Within r2SCAN meta-GGA, triclinic Lu2Ge2O7 (lutetium pyrogermanate) [P-1] is found to have an electrons per atom (filled shells, Ge 4p) of 1.0, a band centre from the valence band top (filled shells, Ge 4p) of -3.89 eV, an electrons per atom (filled shells, O 2p) of 5.0 and a band centre from the valence band top (filled shells, O 2p) of -2.23 eV. tetragonal NiRh5Zn4 [P4/mmm] was studied in r2SCAN meta-GGA, where its field gradient Vzz (Ni) equals -0.42 ×10²¹ V/m², its field gradient's asymmetry (Ni) equals 0.00, its quadrupole coupling size (Ni) equals 1.63 MHz and its highest NQR line (Ni) equals 0.815 MHz. tetragonal AgInTe2 (silver indium telluride) [I-42d] was studied in r2SCAN+rVV10, where its hole mass (in the ab plane) equals 0.52 m_e and its hole mass (along c) equals 0.38 m_e. monoclinic Nb3NiSi3 [C2/m] was studied in r2SCAN meta-GGA, where its density equals 6.89 g/cm³, its energy above competing phases equals 41 meV/atom, its cohesive energy equals 6.10 eV/atom and its states at Fermi level equals 0.49 per eV per atom. orthorhombic ZrNiGe [Pnma] was studied in r2SCAN meta-GGA, where its mean surface energy of the equilibrium shape equals 1.942 J/m², its share of the equilibrium shape on its main form of face equals 20 %, its flatness of the equilibrium shape equals 1.06, its elongation of the equilibrium shape equals 1.04, its sphericity of the equilibrium shape equals 0.95 and its formation energy of a 5 nm particle equals -0.585 eV per atom. monoclinic TlCuGaF6 [C2] was studied in r2SCAN+U, where its electrons per atom (filled shells, Ga 4s) equals 0.4, its band centre from the valence band top (filled shells, Ga 4s) equals -6.34 eV, its electrons per atom (filled shells, Ga 4p) equals 0.6, its band centre from the valence band top (filled shells, Ga 4p) equals -4.30 eV, its electrons per atom (filled shells, F 2p) equals 5.6 and its band centre from the valence band top (filled shells, F 2p) equals -3.18 eV. Within r2SCAN meta-GGA, tetragonal LaPd2In2 [I4/mmm] is found to have a colour CIELAB (L*) of 77, a colour CIELAB (a*) of 7, a colour CIELAB (b*) of 9 and a colour CIELAB (C*) of 11. tetragonal SnO(001) covered by cubic PtSn2(111) was studied in r2SCAN+rVV10 (remark: this method failed a lab check: work of separation), where its work of separation equals 0.45 J/m². Within r2SCAN meta-GGA, ZrNb7 [R-3m] is found to have a volume of 19 Å³/atom. hexagonal NbS2 (niobium disulfide) [P-6m2] was studied in HSE06 hybrid DFT, where its calculated least direct gap equals 0.74 eV. tetragonal AgReO4 (silver perrhenate) [I41cd] was studied in DFT (PBEsol), where its bulk modulus equals 29 GPa. Experimentally, AgReO4 (I41/a) has a bulk modulus of 31 GPa. trigonal GaSnAsO6 [P-31c] was studied in r2SCAN meta-GGA, where its nearest neighbours (As–O) equals 1.83 Å, its nearest neighbours (Ga–O) equals 1.95 Å and its nearest neighbours (Sn–O) equals 2.09 Å. Within r2SCAN meta-GGA, orthorhombic Sc6Zn2In [Immm] is found to have a formation energy of -0.3 eV/atom. tetragonal HfPd [P4/nmm] (+3% biaxial strain parallel to (110)) was studied in DFT (PBEsol), where its volume equals 18 Å³/atom. Within r2SCAN meta-GGA, triclinic Li8NbO6 [P-1] is found to have an elastic constant (C45) of 1.9 GPa, an elastic constant (C46) of -17.6 GPa and an elastic constant (C56) of -0.5 GPa. monoclinic Ag2In2SiSe6 [Cc] was studied in r2SCAN+rVV10, where its formation energy equals -0.5 eV/atom. Within r2SCAN+U, tetragonal Na2SrNpF8 [I-4m2] is found to have a nearest neighbours (Np–F) of 2.28 Å, a nearest neighbours (Na–F) of 2.45 Å and a nearest neighbours (Sr–F) of 2.47 Å. Within r2SCAN meta-GGA, Th3P4-type La3S4 is found to have a formation energy of -2.5 eV/atom. Experimentally, it has a formation enthalpy of -401 kcal/mol (298 K). NbRhNi [I4mm] was studied in RPA@r2SCAN, where its formation energy equals -0.3 eV/atom. Within PBEsol+D3, tetragonal Cs2MgPbTe4 [I-42m] is found to have a lowest optical phonon at the zone centre (negative if imaginary) of 35.22 cm⁻¹. Fe(TeO3)F [P21/c] (at 300 K) was studied in r2SCAN+U, where its cubic forces at classical thermal displacements percent of harmonic equals 16, its four phonon percent of heat carrying phonons scattering equals 6 and its tunnelling percent of conductivity equals 8. Si2H6S [Pbcn] was studied in r2SCAN+rVV10, where its field gradient Vzz (S) equals -12.9 ×10²¹ V/m², its field gradient's asymmetry (S) equals 0.53, its quadrupole coupling size (S) equals 21.7 MHz and its highest NQR line (S) equals 11.3 MHz. Within r2SCAN+rVV10, tetragonal Sn3AsSe2 [I4/mmm] is found to have an electrons per atom (filled shells, Sn 5s) of 1.8, a band centre from the Fermi level (filled shells, Sn 5s) of -6.23 eV, an electrons per atom (filled shells, Sn 5p) of 1.9, an electrons per atom (filled shells, As 4s) of 1.7, a band centre from the Fermi level (filled shells, As 4s) of -10.78 eV and an electrons per atom (filled shells, As 4p) of 3.6. Within HSE06 hybrid DFT, Ba2TiO3F2 [P4/nmm] is found to have a density of 5.428 g/cm³, a mean distance to the nearest neighbour of 2.251 Å, a lattice constant a of 3.887 Å, a lattice constant c of 16.55 Å and a mean distance from the Ba site to its first shell of neighbours of 2.690 Å. MgPb4Se5 [Immm] was studied in HSE06 hybrid DFT, where its calculated band gap equals 0.9 eV. Within r2SCAN+rVV10, tetragonal Fr3Ag2Br7 [I4/mmm] is found to have a colour CIELAB (L*) of 27, a colour CIELAB (a*) of 32, a colour CIELAB (b*) of 13 and a colour CIELAB (C*) of 35. Within r2SCAN + SOC, electrons in the conduction band of orthorhombic SrSn4Te5 [Immm] (remark: The undoped crystal's own electrons and holes change the coefficient by 10 μV/K or more up to 10¹⁸ per cm³ at 600 K and up to 10¹⁹ at 900 K, and the second set's often at heavier doping and lower temperature too. Those values hang on the gap, and on giving electrons and holes the same relaxation time. r2SCAN usually makes a gap too narrow. HSE06 gives these bands a gap of 0.48 eV) is found to have a highest power factor over relaxation time (with a coefficient of at least 100 microvolt per K, 300 K) of 13 ×10¹⁰ W/(m K² s) and a highest power factor over relaxation time (with a coefficient of at least 100 microvolt per K, 600 K) of 54 ×10¹⁰ W/(m K² s). Within r2SCAN shifted to the HSE06 gap, Lu2Mo3O12 [C2/c] is found to have a refractive index at long wavelengths of 2.16, an electronic permittivity of 4.67, a refractive index at 589 nm of 2.22, a birefringence at long wavelengths of 0.103, a birefringence at 589 nm of 0.114 and a Abbe number of 25. orthorhombic Sc3Au2In2 [Cmmm] was studied in r2SCAN meta-GGA, where its bulk modulus equals 85 GPa. Within r2SCAN meta-GGA, Mg4ZnGa2 [Cmcm] is found to have a unscreened plasma energy of free electrons of 5.50 eV, a least unscreened plasma energy over polarisations of 5.10 eV, a lowest plasmon of 12.57 eV, a plasmonic quality −ε1/ε2 at 633 nm of 0.88, a sunlight absorbed by an opaque piece of 21 % and a daylight through a 10 nm film of 13 %. Within r2SCAN meta-GGA, tetragonal Ca2PdPt3Al4 [P-4m2] (remark: metallic, and in good metals electrons carry most of the heat) is found to have a bulk over shear modulus of 5.15, a longitudinal sound speed of 4.21 km/s, a transverse sound speed of 1.65 km/s, a mean sound speed of 1.87 km/s, a Debye temperature of 210 K and a minimum lattice thermal conductivity of 0.59 W/(m K). orthorhombic ScAgGa [Imm2] was studied in HSE06 hybrid DFT, where its bulk modulus equals 90 GPa.